When La2Cu7Al12 (P-3, no. 147) is calculated with r2SCAN, the interband ε2 (0.5 eV) is 98, the interband ε2 (0.75 eV) is 55, the interband ε2 (1 eV) is 44, the interband ε2 (1.25 eV) is 42, the interband ε2 (1.5 eV) is 39 and the interband ε2 (2 eV) is 30. We ran r2SCAN on KAlTiO4 (P31c) and found that its nearest neighbours (Al–O) is 1.75 Å, its nearest neighbours (Ti–O) is 1.80 Å and its nearest neighbours (K–O) is 2.95 Å. When titanium orthosilicate (F-43m, no. 216) is calculated with SevenNet-0 (machine-learned potential), the bulk modulus is 118 GPa. When β-Na2CuP2O7 is calculated with r2SCAN, the rms displacement along one axis at 0 K (Na) is 0.065 Å, the rms displacement along one axis at 0 K (Cu) is 0.045 Å, the rms displacement along one axis at 0 K (P) is 0.043 Å and the rms displacement along one axis at 0 K (O) is 0.061 Å. We ran r2SCAN on tin difluoride (P42/mnm, no. 136) and found that its r2SCAN gap without the coupling is 2.76 eV. We ran Boltzmann equation in the hybrid HSE06 on KAgHfTe3 (P21/m, no. 11) and found that its share of the lattice thermal conductivity that is tunnelling between modes at 300 K by the Boltzmann equation in HSE06 is 12.13 %, its ratio of the best direction's lattice thermal conductivity to the worst's at 300 K by the Boltzmann equation in HSE06 is 4.38, its lattice thermal conductivity in its worst direction at 300 K by the Boltzmann equation in HSE06 is 0.31 W/(m K), its mean width of the phonons, as a share of their frequency, at 300 K by the Boltzmann equation in HSE06 is 4.05 % and its mean lattice thermal conductivity in HSE06 at 300 K is 0.90 W/(m K). We ran HSE06 on caesium lead bromide (Cmcm, no. 63) (biaxially strained by +3.6% in the (010) plane) and found that its theoretical smallest direct gap is 3.550 eV. When MgBi4O8 (P-1, no. 2) is calculated with PBEsol, the hole mass (harmonic mean over directions) is 1.157 m_e, the shear modulus (Hill average) is 41.78 GPa, the Young's modulus (Hill average) is 108.0 GPa, the Poisson's ratio (Hill average) is 0.293 and the longitudinal speed of sound in a polycrystal is 4.133 km/s. We ran HSE06+SOC on the interface of In0.25Ga0.75As0.5P0.5 with GaAs, pseudomorphic on GaAs(001) and found that its electron barrier from the first layer into the second is -0.044 eV, its hole barrier from the first layer into the second is -0.208 eV, its theoretical first layer's gap is 1.556 eV and its theoretical second layer's gap is 1.304 eV. We ran r2SCAN+rVV10 on FrAs4O6At (P6/mmm, no. 191) and found that its electron effective mass is 0.39 electron masses. We ran r2SCAN with HSE06 band edges on In(Cd) in ordered Mg0.5Cd0.5O (R3m, no. 160) (under the most favorable growth conditions for the defect) and found that its formation energy with Fermi level at valence band top (charge +1) is -2.18 eV and its formation energy with Fermi level at valence band top (charge 0) is -0.07 eV. When Y5As4S (I4/m, no. 87) is calculated with r2SCAN, the elastic constant (C16) is 18.4 GPa. When MnZrO4 (P2/c) is calculated with r2SCAN+U, the electron mass (along [10−1]) is 1.2 m_e, the electron mass (at 4° from [101]) is 2.3 m_e and the electron mass (along b) is 5.2 m_e. When PdAu3Ga2 (C2/m, no. 12) is calculated with r2SCAN, the states at Fermi level with spin-orbit coupling is 0.27 per eV per atom. When CeRu2B2(111) surface (Fddd, no. 70) (outermost layer Ce, subsurface B) is calculated with r2SCAN, the work function is 3.02 eV. We ran PBEsol on Ni6SiS2 (I4mm, no. 107) and found that its density of states within about 0.4 eV of the Fermi level is 0.624 states/eV per atom.